Computed values

Calculations on AlAs3O9 (Cc) with r2SCAN yield a bulk modulus of 61 GPa.